Simulation summary

| Compound | Symmetry | Case | Method | Remark | Result |
|---|---|---|---|---|---|
| rhombohedral Ba2Pd2Al | R-3m | - | r2SCAN+rVV10 | - | λ at the reflectance dip 520 nm; reflectivity at the dip 39 % |
| rhombohedral CdZn4Se5 | R3m | - | r2SCAN | - | frequency of the strongest Raman-active phonon 240 1/cm; Raman peak area percent (strongest line) 32; scattering efficiency per unit path length and solid angle of the strongest Raman peak 65 ×10⁻⁹ per cm per sr; total Raman scattering efficiency S 200 ×10⁻⁹ per cm per sr; directionally averaged high-frequency permittivity 6.50 |
| trigonal MgZr | P-3m1 | - | r2SCAN | - | ρλ along the worst axis 29.5 ×10⁻¹⁶ Ω m² |
| NiRhCu6 | Amm2 | - | r2SCAN | - | 3d-projected local density of states at the Fermi level per eV per nickel atom 0.89; 4d-projected local density of states at the Fermi level per eV per rhodium atom 1.15; 3d-projected local density of states at the Fermi level per eV per copper atom 0.14 |
| ThOTe | P4/nmm | - | r2SCAN | without LO-TO splitting | highest Γ-point phonon frequency 463 1/cm |
| Ta5Rh4Pt | P4/mmm | (110) surface, 6.0 Å film | r2SCAN+D3(BJ)+SOC | doubtful: it includes the strain energy of another functional's geometry | surface energy per unit area 3.24 J/m2 |
| Al2Rh | Pmmm | - | r2SCAN+D3(BJ)-ATM+SOC | - | density of states within about 0.2 eV of the Fermi energy 0.275 states/eV per atom |
| Ag3MnBr2F6 | C2/m | - | r2SCAN+U | - | Mn-site V_zz -1.43 ×10²¹ V/m²; asymmetry parameter of the electric field gradient at Mn 0.41; Mn quadrupolar coupling constant C_Q (absolute value) 11.4 MHz; highest Mn NQR frequency 3.32 MHz; Br-site V_zz 22.1 ×10²¹ V/m²; asymmetry parameter of the electric field gradient at Br 0.36 |
| hexagonal Yb5CuSn3 | P63/mcm | - | r2SCAN | - | Yb-site μ_spin magnitude (incl. SOC) 0.18 μB |
| trigonal Ba8Ta7O24 | P3m1 | - | r2SCAN | - | 5d-projected local density of states at the Fermi level per eV per barium atom 0.029; 5d-projected local density of states at the Fermi level per eV per tantalum atom 0.51; 2p-projected local density of states at the Fermi level per eV per oxygen atom 0.024 |
| Ge3As4 | P63/m | - | PBEsol | - | V/N 26.3 Å^3/atom |
| cubic Cs2PoI6 | Fm-3m | (110) face, terminated by a half-occupied layer of I over Cs2PoI2, from the bulk band edges | r2SCAN+rVV10 | - | surface ionization potential 6.29 eV |
| face-centered cubic Rh (100) on kesterite-type Cu2ZnGeTe4 (001) | - | - | r2SCAN+rVV10 | this method failed a lab check: work of separation | W_sep 2.90 J/m2 |
| orthorhombic La7C2Bi3 | Cmmm | - | r2SCAN+rVV10 | - | formation energy per atom -0.75 eV/atom |
| P4/nmm SrTiN2(001) on F-43m ZnS(110), fit 2 | - | - | r2SCAN+rVV10 with HSE06 band edges | - | barrier height for holes going from the film to the substrate 1.70 eV; barrier height for electrons going from the substrate to the film 0.217 eV |
| Y2HfInN | P4/mmm | - | SevenNet-0 (machine-learned potential) | - | lowest optical-branch frequency at the BZ center (negative for an imaginary mode) 40.28 1/cm |